Simulation summary

Formula & Space group & Method & Result \\
\hline
LiMnAl$_2$ & P4/mmm & r2SCAN meta-GGA & conventional cell volume 57.96 Å³; number of formula units Z 1 \\
Pt$_3$Pd$_2$Ga & C2/m & PET-MAD-S 1.6 (machine-learned potential) & conventional cell volume (Z = 4) 359.7 Å³ \\
CClN & I4mm & rVV10 & conventional cell volume 135.0 Å³; number of atoms in the cell 6 \\
CoIrNi$_2$Si$_4$ & Pm & MACE-MPA-0 (machine-learned potential) & conventional cell volume 101.3 Å³; number of formula units Z 1 \\
CaIrPtSi2 & I-4m2 & DFT (PBEsol) & conventional cell volume 165.3 Å³; number of formula units Z 2 \\
Ba$_2$Bi$_3$ & Immm & HSE06 hybrid DFT & conventional cell volume (Z = 2) 389.5 Å³; volume per atom 38.95 Å³ \\
AlNbSe2I5 & C2/m & rev-vdW-DF2 & conventional cell volume (Z = 4) 1258 Å³; volume per atom 34.94 Å³ \\
ordered Sr$_{0.5}$Ca$_{0.5}$Pt & Amm2 & DFT (PBEsol) & conventional cell volume 192.1 Å³; number of atoms in the cell 8 \\
BaIn$_2$Te$_4$ & I422 & r2SCAN meta-GGA & conventional cell volume (14 atoms) 540.5 Å³ \\
LuAgOSe & P4/nmm & DFT (PBEsol) & conventional cell volume 137.2 Å³; number of atoms in the cell 8; volume per atom 17.15 Å³ \\
Sc$_2$AgSi$_2$ & P4/mbm & DFT (PBEsol) & conventional cell volume 172.9 Å³; number of formula units Z 2 \\
MgZrNi$_2$ & P4$_2$/mmc & DFT (PBEsol) & conventional cell volume 241.0 Å³; number of atoms in the cell 16; volume per atom 15.06 Å³ \\
Al2GaInS4 & I422 & r2SCAN meta-GGA & conventional cell volume (16 atoms) 356.0 Å³; volume per atom 22.25 Å³ \\
NaCu$_4$O(PO$_4$)$_2$Cl & P2$_1$/c & r²SCAN+U & conventional cell volume 840.5 Å³; number of atoms in the cell 68 \\
Hf$_3$ZrRe$_8$ & P3m1 & PET-MAD-S 1.6 (machine-learned potential) & conventional cell volume 205.3 Å³; number of formula units Z 1 \\
TlInZrSe$_3$ & P2$_1$/m & r²SCAN+rVV10 & conventional cell volume 328.6 Å³; number of formula units Z 2 \\
Cs$_2$MgHF$_3$ & Immm & r2SCAN meta-GGA & conventional cell volume (Z = 2) 260.7 Å³ \\
ordered PbGe$_{3.5}$Si$_{1.5}$ & P3m1 & vdW-DF3-opt2 & conventional cell volume 300.9 Å³; number of atoms in the cell 12; volume per atom 25.07 Å³ \\
Ti$_2$Cu & I4/mmm & r2SCAN meta-GGA & conventional cell volume 91.20 Å³; number of formula units Z 2 \\
CaAu$_3$Ga$_3$ & P2$_1$/m & r2SCAN meta-GGA & conventional cell volume (14 atoms) 269.5 Å³ \\
Ta7NbPt2 & Amm2 & BEEF-vdW & conventional cell volume (20 atoms) 355.2 Å³ \\
SnSeTe & P3m1 & DFT-LDA & conventional cell volume 78.73 Å³; number of atoms in the cell 3; volume per atom 26.24 Å³ \\
Ti$_4$Mn$_4$N & Pmna & r2SCAN meta-GGA & conventional cell volume (54 atoms) 728.5 Å³ \\
Zr$_2$Ge$_2$PI & P4mm & DFT (PBE) & conventional cell volume (Z = 1) 125.9 Å³ \\